{"formula": "NaRbPoCl6", "sg": "P312", "xc": "r2SCAN+rVV10", "quadrupole coupling size (Cl) [MHz]": 29.4, "highest NQR line (Cl) [MHz]": 14.8}
{"formula": "Bi2Ba4Te", "sg": "I-42d", "case": "(301) facet", "xc": "r2SCAN+rVV10", "surface energy [J/m²]": 0.64}
{"formula": "Ti16CuS32", "sg": "R3m", "xc": "r2SCAN", "volume [Å³ per atom]": 19.5}
{"formula": "La3SbO7", "sg": "P-1", "xc": "r2SCAN", "elastic constant (C24) [GPa]": 2.6, "elastic constant (C25) [GPa]": -6.2, "elastic constant (C26) [GPa]": 5.0, "elastic constant (C34) [GPa]": 12.4, "elastic constant (C35) [GPa]": 3.1, "elastic constant (C36) [GPa]": -1.1}
{"formula": "Tl3BiPo", "sg": "P21/m", "xc": "r2SCAN+rVV10", "interband ε2 (0.5 eV)": 9.6, "interband ε2 (0.75 eV)": 17, "interband ε2 (1 eV)": 21, "interband ε2 (1.25 eV)": 38, "interband ε2 (1.5 eV)": 35, "interband ε2 (2 eV)": 28}
{"formula": "IrFeSc", "sg": "Imma", "xc": "r2SCAN", "elastic constant (C11) [GPa]": 247, "elastic constant (C12) [GPa]": 88.9, "elastic constant (C13) [GPa]": 151, "elastic constant (C22) [GPa]": 332, "elastic constant (C23) [GPa]": 117, "elastic constant (C33) [GPa]": 254}
{"formula": "CrO2F2 (chromyl fluoride)", "sg": "P2_1/c", "xc": "r2SCAN+rVV10", "energy of formation [eV per atom]": -2.02}
{"formula": "SrCa2", "sg": "Immm", "xc": "r2SCAN", "root-mean-square Fermi velocity [10⁵ m/s]": 4.48, "plasma frequency along a [eV]": 3.56, "plasma frequency along b [eV]": 3.58, "plasma frequency along c [eV]": 3.87}
{"formula": "Cu4P3Se4", "sg": "P-1", "xc": "r2SCAN", "bulk modulus [GPa]": 41}
{"formula": "MgLaBaSbO6", "sg": "F-43m", "xc": "r2SCAN", "energy of formation [eV per atom]": -2.80}
{"formula": "ScYOSe2", "sg": "P4/nmm", "xc": "PBEsol", "theoretical band gap [eV]": 0.00}
{"formula": "Ga2O3 (gallium oxide)", "sg": "P6_3/mmc", "xc": "r2SCAN shifted to the HSE06 gap", "refractive index at 589 nm (across c)": 1.95, "refractive index at 589 nm (along c)": 1.91, "observed": "Ga2O3 (C2/m): refractive index = 1.93; Ga2O3 (β, C2/m): refractive index = 1.95 (at 589 nm)"}
{"formula": "CsRbNa2Ti2O6", "sg": "Amm2", "case": "+1.2% uniaxial strain along [100]", "xc": "PBEsol", "lowest optical phonon at the zone centre (negative if imaginary) [cm⁻¹]": 31.24, "mean electronic relative permittivity": 3.556, "long-wavelength refractive index (mean over directions)": 1.886}
{"formula": "In2LaNaCl6", "sg": "R3", "xc": "PBEsol", "elastic constant C33 [GPa]": 14.43, "elastic constant C44 [GPa]": 6.12, "Poisson's ratio (Hill average)": 0.362, "longitudinal speed of sound in a polycrystal [km/s]": 2.588, "transverse speed of sound in a polycrystal [km/s]": 1.203, "elastic Debye temperature [K]": 128.7}
{"formula": "WRu7", "sg": "P-6m2", "xc": "r2SCAN", "rms displacement along one axis at 298 K (W) [Å]": 0.049, "rms displacement along one axis at 298 K (Ru) [Å]": 0.049}
{"formula": "Ba4CaMg3", "sg": "Pmmm", "xc": "r2SCAN", "volume [Å³ per atom]": 44.7}